First-principles data

| Compound | Symmetry | Functional | E_hull [meV/atom] | Cohesive energy [eV/atom] | DOS at E_F [per eV per atom] | γ_bare [mJ/(mol K²)] | Density [g cm⁻³] | measured |
|---|---|---|---|---|---|---|---|---|
| Sr2InGa2 | C2/m, no. 12 | DFT-r2SCAN | 54 | 2.87 | 0.45 | 5.30 | 5.04 | - |
| hexagonal cobalt(II) selenide (CoSe) | - | DFT-r2SCAN | 85 | 3.85 | 0.51 | 2.40 | 7.32 | cohesive energy = 721 kJ/mol (heats of formation), density = 7.65 g/cm³ (288 to 298 K) |